First-principles data

1. Nb2Co2Al (space group P4/mbm, tetragonal): r²SCAN (remark: metallic, and in good metals electrons carry most of the heat) bulk over shear modulus 2.09, longitudinal sound speed 6.20 km/s, transverse sound speed 3.35 km/s, mean sound speed 3.74 km/s, Debye temperature 456 K, minimum lattice thermal conductivity 1.2 W/(m K)
2. LaYMn4Ge4 (space group P4/mmm, tetragonal): r²SCAN (remark: metallic, and in good metals electrons carry most of the heat) bulk over shear modulus 1.50, longitudinal sound speed 4.87 km/s, transverse sound speed 2.89 km/s, mean sound speed 3.20 km/s, Debye temperature 358 K, minimum lattice thermal conductivity 0.84 W/(m K)
3. Y4PdAg (space group F-43m, cubic): r²SCAN (remark: metallic, and in good metals electrons carry most of the heat) bulk over shear modulus 2.36, longitudinal sound speed 3.95 km/s, transverse sound speed 2.06 km/s, mean sound speed 2.30 km/s, Debye temperature 231 K, minimum lattice thermal conductivity 0.51 W/(m K)
4. MgHg4S5 (space group P3m1): r2SCAN+rVV10 bulk over shear modulus 4.29, longitudinal sound speed 3.50 km/s, transverse sound speed 1.47 km/s, mean sound speed 1.67 km/s, Debye temperature 170 K, minimum lattice thermal conductivity 0.42 W/(m K)
5. Li2PbO3 (space group C2/c, monoclinic): r²SCAN bulk over shear modulus 1.99, longitudinal sound speed 4.52 km/s, transverse sound speed 2.48 km/s, mean sound speed 2.77 km/s, Debye temperature 372 K, minimum lattice thermal conductivity 1.1 W/(m K)
6. UFe2Si2 (space group I4/mmm, tetragonal): r²SCAN (remark: metallic, and in good metals electrons carry most of the heat) bulk over shear modulus 3.37, longitudinal sound speed 4.47 km/s, transverse sound speed 2.06 km/s, mean sound speed 2.32 km/s, Debye temperature 277 K, minimum lattice thermal conductivity 0.77 W/(m K)
7. Hf2ZrIrCu2Al3 (space group Amm2): r²SCAN (remark: metallic, and in good metals electrons carry most of the heat) bulk over shear modulus 1.97, longitudinal sound speed 5.16 km/s, transverse sound speed 2.84 km/s, mean sound speed 3.16 km/s, Debye temperature 369 K, minimum lattice thermal conductivity 0.93 W/(m K)
8. La3Sn2O (space group Pnma, orthorhombic): r²SCAN (remark: metallic, and in good metals electrons carry most of the heat) bulk over shear modulus 2.04, longitudinal sound speed 3.80 km/s, transverse sound speed 2.07 km/s, mean sound speed 2.31 km/s, Debye temperature 219 K, minimum lattice thermal conductivity 0.45 W/(m K)
9. Li6CoO4 (space group P42/nmc): r2SCAN+U bulk over shear modulus 1.53, longitudinal sound speed 7.95 km/s, transverse sound speed 4.69 km/s, mean sound speed 5.20 km/s, Debye temperature 748 K, minimum lattice thermal conductivity 2.2 W/(m K)
10. SnP2Se3S3 (space group R3): r2SCAN+rVV10 bulk over shear modulus 1.45, longitudinal sound speed 3.39 km/s, transverse sound speed 2.03 km/s, mean sound speed 2.25 km/s, Debye temperature 230 K, minimum lattice thermal conductivity 0.49 W/(m K)
11. Y(OH)2I (space group P21/m, monoclinic): r2SCAN+rVV10 bulk over shear modulus 1.62, longitudinal sound speed 3.89 km/s, transverse sound speed 2.27 km/s, mean sound speed 2.51 km/s, Debye temperature 309 K, minimum lattice thermal conductivity 0.80 W/(m K)
12. Y(NO3)3 (space group P21/c, monoclinic): r2SCAN+rVV10 bulk over shear modulus 1.81, longitudinal sound speed 4.08 km/s, transverse sound speed 2.30 km/s, mean sound speed 2.56 km/s, Debye temperature 332 K, minimum lattice thermal conductivity 0.91 W/(m K)
13. Ti4ZnGaN2 (space group P-6m2, hexagonal): r²SCAN (remark: metallic, and in good metals electrons carry most of the heat) bulk over shear modulus 1.44, longitudinal sound speed 7.42 km/s, transverse sound speed 4.45 km/s, mean sound speed 4.93 km/s, Debye temperature 625 K, minimum lattice thermal conductivity 1.6 W/(m K)
14. C9H10Br3NO (space group P-1, triclinic): r2SCAN+rVV10 bulk over shear modulus 1.62, longitudinal sound speed 3.18 km/s, transverse sound speed 1.85 km/s, mean sound speed 2.05 km/s, Debye temperature 276 K, minimum lattice thermal conductivity 0.78 W/(m K)
15. LaZrNi10 (space group Pmmm, orthorhombic): r²SCAN (remark: metallic, and in good metals electrons carry most of the heat) bulk over shear modulus 2.29, longitudinal sound speed 5.57 km/s, transverse sound speed 2.93 km/s, mean sound speed 3.27 km/s, Debye temperature 412 K, minimum lattice thermal conductivity 1.1 W/(m K)
16. rutile-type VF2: r2SCAN+U bulk over shear modulus 3.61, longitudinal sound speed 6.08 km/s, transverse sound speed 2.73 km/s, mean sound speed 3.08 km/s, Debye temperature 395 K, minimum lattice thermal conductivity 1.2 W/(m K)
17. YFeRuGe2 (space group I-4m2, tetragonal): r²SCAN (remark: metallic, and in good metals electrons carry most of the heat) bulk over shear modulus 2.27, longitudinal sound speed 5.28 km/s, transverse sound speed 2.78 km/s, mean sound speed 3.11 km/s, Debye temperature 360 K, minimum lattice thermal conductivity 0.91 W/(m K)
18. ScInSn (space group Cmcm, orthorhombic): r²SCAN (remark: metallic, and in good metals electrons carry most of the heat) bulk over shear modulus 1.63, longitudinal sound speed 4.32 km/s, transverse sound speed 2.51 km/s, mean sound speed 2.78 km/s, Debye temperature 290 K, minimum lattice thermal conductivity 0.64 W/(m K)
19. Ba2GeS3F2 (space group Pnma, orthorhombic): r²SCAN bulk over shear modulus 1.87, longitudinal sound speed 4.24 km/s, transverse sound speed 2.37 km/s, mean sound speed 2.64 km/s, Debye temperature 276 K, minimum lattice thermal conductivity 0.62 W/(m K)
20. MoAs2S (space group C2/m): r²SCAN (remark: metallic, and in good metals electrons carry most of the heat) bulk over shear modulus 1.64, longitudinal sound speed 4.67 km/s, transverse sound speed 2.71 km/s, mean sound speed 3.01 km/s, Debye temperature 329 K, minimum lattice thermal conductivity 0.76 W/(m K)
21. Y3AgAl2 (space group P4/mmm, tetragonal): r²SCAN (remark: metallic, and in good metals electrons carry most of the heat) bulk over shear modulus 1.88, longitudinal sound speed 4.78 km/s, transverse sound speed 2.66 km/s, mean sound speed 2.97 km/s, Debye temperature 308 K, minimum lattice thermal conductivity 0.68 W/(m K)
22. MgCo2Ga2 (space group P4/m, tetragonal): r²SCAN bulk over shear modulus 1.64, longitudinal sound speed 5.50 km/s, transverse sound speed 3.19 km/s, mean sound speed 3.54 km/s, Debye temperature 443 K, minimum lattice thermal conductivity 1.2 W/(m K)
23. Lu2(CN2)3 (space group R-3c, rhombohedral): r²SCAN bulk over shear modulus 3.20, longitudinal sound speed 5.08 km/s, transverse sound speed 2.39 km/s, mean sound speed 2.69 km/s, Debye temperature 323 K, minimum lattice thermal conductivity 0.89 W/(m K)
24. FeCoZn2 (space group P4mm, tetragonal): r²SCAN (remark: metallic, and in good metals electrons carry most of the heat) bulk over shear modulus 2.00, longitudinal sound speed 5.23 km/s, transverse sound speed 2.87 km/s, mean sound speed 3.20 km/s, Debye temperature 410 K, minimum lattice thermal conductivity 1.1 W/(m K)
25. Ti3Pd4Sb4 (space group I-42m): r²SCAN bulk over shear modulus 2.91, longitudinal sound speed 4.75 km/s, transverse sound speed 2.31 km/s, mean sound speed 2.59 km/s, Debye temperature 279 K, minimum lattice thermal conductivity 0.68 W/(m K)
26. LiCuO (space group I4/mmm): r²SCAN bulk over shear modulus 2.24, longitudinal sound speed 5.47 km/s, transverse sound speed 2.89 km/s, mean sound speed 3.23 km/s, Debye temperature 430 K, minimum lattice thermal conductivity 1.2 W/(m K)
27. Zr6PtSe2 (space group P-62m): r²SCAN (remark: metallic, and in good metals electrons carry most of the heat) bulk over shear modulus 2.07, longitudinal sound speed 5.11 km/s, transverse sound speed 2.77 km/s, mean sound speed 3.09 km/s, Debye temperature 338 K, minimum lattice thermal conductivity 0.80 W/(m K)
28. Y3Mg3Ir2Ag (space group P-62m, hexagonal): r²SCAN (remark: metallic, and in good metals electrons carry most of the heat) bulk over shear modulus 2.79, longitudinal sound speed 4.19 km/s, transverse sound speed 2.06 km/s, mean sound speed 2.32 km/s, Debye temperature 249 K, minimum lattice thermal conductivity 0.60 W/(m K)
29. InNb2S4 (space group Imm2, orthorhombic): r²SCAN (remark: metallic, and in good metals electrons carry most of the heat) bulk over shear modulus 1.77, longitudinal sound speed 4.35 km/s, transverse sound speed 2.47 km/s, mean sound speed 2.75 km/s, Debye temperature 291 K, minimum lattice thermal conductivity 0.65 W/(m K)
30. BaP2O6 (space group P212121): r²SCAN bulk over shear modulus 1.81, longitudinal sound speed 4.68 km/s, transverse sound speed 2.64 km/s, mean sound speed 2.93 km/s, Debye temperature 362 K, minimum lattice thermal conductivity 0.95 W/(m K)
31. HfSi2O6 (space group C2/c, monoclinic): r²SCAN bulk over shear modulus 1.71, longitudinal sound speed 6.25 km/s, transverse sound speed 3.58 km/s, mean sound speed 3.98 km/s, Debye temperature 509 K, minimum lattice thermal conductivity 1.4 W/(m K)
32. BaAl2GeO6 (space group C2/c, monoclinic): r²SCAN bulk over shear modulus 1.67, longitudinal sound speed 4.63 km/s, transverse sound speed 2.67 km/s, mean sound speed 2.97 km/s, Debye temperature 366 K, minimum lattice thermal conductivity 0.95 W/(m K)